* Au₂Mn (space group I4/mmm): r²SCAN+SOC local orbital moment on Mn for spin quantisation along the c axis 0.000 μ_B, local orbital moment on Au for spin quantisation along the c axis 0.016 μ_B, orbital magnetic moment of gold with spins along the a axis 0.024 μ_B
* RuTi₄(112̄0) surface (space group R3̄m), 4.4 Å thick: DFT-r2SCAN work function φ 4.2 eV